Simulation summary

Zn₂Hf₂GeSi [#31] by r2SCAN → net magnetization 0.00 μB/atom
TaMn4Al3 [P4/mmm], (110) surface, 6.3 Å film by r²SCAN+rVV10 → net magnetization 1.53 μB/atom
ScMnGe [P4/nmm] by optPBE-vdW → net magnetization 0.74 μB/atom
Hf₂NiYN₄ [#63] by r2SCAN → net magnetization 0.00 μB/atom
TiCr₂NiO₆ [#146] by r²SCAN+U → net magnetization 0.40 μB/atom
NbMnLi₃O₆ [#5] by r²SCAN+U → net magnetization 0.27 μB/atom
Mn₄Sr₃BaO₁₂ [#166] by r²SCAN+U → net magnetization 0.00 μB/atom
Mn4Ni3Cu9 [P4/mmm] by r2SCAN → net magnetization 0.00 μB/atom
Ru₂CeKO₆ [#123] by PBEsol (remark: doubtful) → net magnetization 0.14 μB/atom
Ti₅Ca₃O₁₂ [#230] by r2SCAN (remark: the magnetic order is undecided) → net magnetization 0.10 μB/atom
Ta₂NiO₆ [#150] by r²SCAN+U → net magnetization 0.07 μB/atom
Pd3Te2 [Cmcm] by r2SCAN → net magnetization 0.00 μB/atom
Ta₄InSe₈ [#216] by r2SCAN → net magnetization 0.05 μB/atom
K2Pd3Se4 [Fmmm] by r2SCAN → net magnetization 0.00 μB/atom
FeNbSb [#216] by HSEsol → net magnetization 0.00 μB/atom
BP₇O₁₀N₆ [#1] by r2SCAN → net magnetization 0.00 μB/atom
MgNiNpO6 [C2/c] by r²SCAN+U → net magnetization 0.00 μB/atom
ScSbS₃ [#11] by HSE06+D3 → net magnetization 0.00 μB/atom
Fe₂CuIO₆ [#146] by r2SCAN (remark: not the ground state) → net magnetization 1.00 μB/atom
Ru₁₃Cr₃Si₁₆ [#146] by r2SCAN → net magnetization 0.19 μB/atom
Rh₆La₄O₁₉ [#197] by r2SCAN → net magnetization 0.28 μB/atom
FeRh4Cu [P4/mmm] by r2SCAN → net magnetization 0.00 μB/atom
MnNbSi [#189] by r2SCAN → net magnetization 0.00 μB/atom
GaMoIr₂ [#139] by PBEsol (remark: the magnetic order is undecided) → net magnetization 0.16 μB/atom